Computed values

rMS-RPBEl predicts that Sc2VAsO8 (space group Amm2) has a median optical transition energy of 7.626 eV.
r²SCAN predicts that Li2AcReN4 (space group Pmn21) has an energy above the convex hull of 0.0 meV atom⁻¹, a crystal binding energy relative to isolated atoms of 5.13 eV per atom, a density of 7.31 g/cm³ and a ΔHf (incl. SOC) of -0.952 eV per atom.